Simulation summary

Compound & Symmetry & System & Method & Remark & Result & lab value \\
\hline
rhombohedral Hf$_2$V$_2$W$_3$ & R-3m & - & r²SCAN & - & computed band gap 0.00 eV & - \\
orthorhombic Ba$_2$Nb$_2$O$_7$ & Cmc2$_1$ & - & r²SCAN & signs depend on the cell's orientation & ions' part of the Pockels coefficient (r51) -40.5 pm/V; ions' part of the Pockels coefficient (r33) -14.7 pm/V; ions' part of the Pockels coefficient (r13) -6.09 pm/V; ions' part of the Pockels coefficient (r23) -3.62 pm/V; ions' part of the Pockels coefficient (r42) -1.18 pm/V & - \\
tetragonal Ba$_4$AgGa & P4/mmm & - & r²SCAN+rVV10 & - & electrons per atom (filled shells, Ga 4p) 2.9; band centre from the Fermi level (filled shells, Ga 4p) -1.01 eV & - \\
tetragonal Sm$_2$Zr$_2$O$_5$SeS & I4mm & - & HSE & 4f levels left out & computed least direct gap 3.04 eV; computed band gap with spin-orbit coupling 2.91 eV & - \\
monoclinic RbSeO$_2$F & P2$_1$/m & - & r²SCAN & - & field gradient Vzz (O) 12.3 ×10²¹ V/m²; field gradient's asymmetry (O) 0.49; quadrupole coupling size (O) 7.60 MHz; highest NQR line (O) 2.19 MHz; field gradient Vzz (F) 16.0 ×10²¹ V/m²; field gradient's asymmetry (F) 0.01 & - \\
tetragonal PbSnZnSe$_3$ & I4mm & - & HSEsol+SOC & - & density of states within about 0.2 eV of the Fermi level 0.074 states/eV per atom & - \\
orthorhombic Y$_4$Ru$_3$Rh & Pmmm & - & r²SCAN & - & plasma frequency 6.12 eV; rms Fermi velocity 7.16 ×10⁵ m/s; resistivity times mean free path 9.79 ×10⁻¹⁶ Ω m²; lowest plasma frequency 5.79 eV; highest plasma frequency 6.30 eV; resistivity times mean free path along best axis 8.96 ×10⁻¹⁶ Ω m² & - \\
monoclinic Cs$_2$GeOSeS & C2/m & - & r²SCAN+rVV10 & - & hole mass (along b) 0.73 m_e; hole mass (at 20° from the normal to the ab plane) 4.3 m_e; hole mass (along [10−1]) 7.9 m_e & - \\
monoclinic Sr$_2$Zn$_3$(PO$_4$)$_2$(TeO$_3$)$_2$ & P2$_1$/c & conduction electrons & HSE06 + spin-orbit coupling & - & Seebeck coefficient at 600 K (doping 1e+18 per cm³) -636 μV/K; Seebeck coefficient at 600 K (doping 1e+19 per cm³) -438 μV/K; Seebeck coefficient at 600 K (doping 1e+20 per cm³) -244 μV/K; Seebeck coefficient at 600 K (doping 1e+21 per cm³) -85 μV/K & - \\
trigonal Cs$_2$NdTbTe$_4$ & P-3m1 & - & r²SCAN+rVV10 & - & mean electron mass 0.51 m_e & - \\
monoclinic Ba$_2$Ga$_2$SiO$_7$ & P2$_1$ & - & r²SCAN & signs depend on the cell's orientation & piezoelectric stress coefficient (e14) -0.01 C/m²; piezoelectric stress coefficient (e16) 0.02 C/m²; piezoelectric stress coefficient (e21) 0.01 C/m²; piezoelectric stress coefficient (e22) 0.02 C/m²; piezoelectric stress coefficient (e23) 0.01 C/m²; piezoelectric stress coefficient (e25) 0.14 C/m² & - \\
melt-quenched amorphous Si$_{40}$N$_{40}$O$_{20}$ & - & H$_{O}$, mean across sites & HSE & this method failed its lab check in oxides; a learned potential made the glass & transition level above valence band (+1/0) 2.64 eV; transition level below conduction band (+1/0) 2.05 eV; transition level above valence band (0/-1) 2.26 eV; transition level below conduction band (0/-1) 2.43 eV; transition level above valence band (+1/-1) 2.45 eV; transition level below conduction band (+1/-1) 2.24 eV & - \\
triclinic K$_3$Cu$_2$HP$_4$O$_{14}$ & P-1 & - & r²SCAN & - & elastic constant (C44) 16.0 GPa; elastic constant (C55) 32.5 GPa; elastic constant (C66) 27.1 GPa; elastic constant (C14) 0.9 GPa; elastic constant (C15) -6.7 GPa; elastic constant (C16) 0.4 GPa & - \\
NiAs-type nickel polonide & - & - & r²SCAN & - & states at the Fermi level per eV per atom of its element (Ni 3d) 0.61; states at the Fermi level per eV per atom of its element (Po 6p) 0.47 & - \\
tetragonal WNi$_2$Ru & P4/mmm & - & r²SCAN & - & electrons per atom (filled shells, W 5d) 4.9; band centre from the Fermi level (filled shells, W 5d) -3.96 eV; electrons per atom (filled shells, Ni 3d) 8.8; band centre from the Fermi level (filled shells, Ni 3d) -2.47 eV; electrons per atom (filled shells, Ru 4d) 7.4; band centre from the Fermi level (filled shells, Ru 4d) -3.50 eV & - \\
cubic La$_5$Ru$_3$Ge$_2$ & I2$_1$3 & - & r²SCAN & - & states at the Fermi level per eV per atom of its element (La 5d) 0.90; states at the Fermi level per eV per atom of its element (La 4f) 0.12; states at the Fermi level per eV per atom of its element (Ru 4d) 0.66; states at the Fermi level per eV per atom of its element (Ge 4s) 0.027; states at the Fermi level per eV per atom of its element (Ge 4p) 0.64 & - \\
trigonal CaB$_2$O$_3$F$_2$ & P31m & - & HSE & - & computed band gap 8.64 eV & - \\
Sr5Bi2O2 & P4/mmm & holes & HSE06 + spin-orbit coupling & - & Seebeck coefficient at 900 K (doping 1e+18 per cm³) 352 μV/K; Seebeck coefficient at 900 K (doping 1e+19 per cm³) 304 μV/K; Seebeck coefficient at 900 K (doping 1e+20 per cm³) 152 μV/K & - \\
Sc3RuAg2 & P4/mmm & - & r²SCAN & - & width of hyperbolic range 0.00 eV; mean interband ε2 from 800 to 2500 nm 20 & - \\
tetragonal Sr$_5$Bi$_3$N & I4/mcm & - & r²SCAN+rVV10 & - & electron density of states mass 3.4 m_e; effective density of conduction states at 300 K 1.5e+20 per cm³; distance to the next conduction band 0.00 eV; hole mass 2.9 m_e; hole density of states mass 4.3 m_e; effective density of valence states at 300 K 2.3e+20 per cm³ & - \\
zincblende SiGe & - & +2.25% [110] uniaxial strain, lateral dimensions fixed & PBE0 & - & computed band gap 1.63 eV & Si0.5Ge0.5 (alloy, amorphous): optical gap = 1.45 eV (film, hydrogenated a-Si,Ge:H, about 50 at.% Ge, glow discharge, Tauc plot) \\
tetragonal Sr$_2$Rh$_3$PtGe$_4$ & P-4m2 & - & r²SCAN & - & electrons per atom (filled shells, Ge 4p) 2.9; band centre from the Fermi level (filled shells, Ge 4p) -3.51 eV & - \\
monoclinic Mg$_2$Pd$_4$Sn$_3$ & C2/m & (110) surface, d$_{slab}$ = 7.8 Å & r²SCAN & - & density of states within about 0.2 eV of the Fermi level 0.392 states/eV per atom & - \\
hexagonal bismuth tellurochloride (BiTeCl) & P6$_3$mc & - & r²SCAN+rVV10 & - & volume 33.0 Å³/atom & - \\
Ni2In-type MnCoGe & - & under biaxial strain of +1.6% in the (10-10) plane & r²SCAN & - & lowest optical phonon at the zone centre (negative if imaginary) -103.2 cm⁻¹ & - \\
hexagonal Nb$_{12}$Al$_3$C$_8$ & P6$_3$/mcm & - & r²SCAN & - & shear modulus 142 GPa; Young's modulus 348 GPa & - \\
trigonal LaZrSbO$_6$ & P312 & - & LDA & - & mean electron mass 0.56 m_e & - \\
monoclinic glycine sodium nitrate (Na(C$_2$H$_5$O$_2$N)(NO$_3$)) & Cc & - & r²SCAN & - & strongest Raman line 3065 cm-1; strongest Raman line percent of area 12; strongest Raman line efficiency 56 ×10⁻⁹ per cm per sr; total Raman efficiency 480 ×10⁻⁹ per cm per sr; mean electronic permittivity 2.27 & - \\
orthorhombic Na$_2$PbNiF$_8$ & Cmmm & - & r²SCAN+U & - & sizes of spin moments (with spin-orbit coupling, Ni) 1.71 μB & - \\
triclinic Cu$_2$CdSnS$_3$Se & P1 & - & r²SCAN & - & volume 22.0 Å³/atom & - \\
tetragonal Li$_4$PoTe & P4/mmm & - & vdW-DF-cx & doubtful: the pseudopotential, basis or grid may have caused an error & computed band gap 2.54 eV & - \\
tetragonal K$_2$YbI$_4$ & I4/mmm & - & r²SCAN & - & r2SCAN gap without the coupling 1.00 eV & - \\